First-principles data

LiBaAuSe2 in Cmme / r²SCAN+SOC / valence-band spin splitting 0.00 meV / k-linear spin-splitting coefficient of the valence band 0.00 eV Å / conduction-band spin splitting 0.00 meV / k-linear conduction-band spin-splitting coefficient 0.00 eV Å
C14H14O2S in Pc / r²SCAN+SOC / valence-band spin splitting 0.00 meV / conduction-band spin splitting 0.00 meV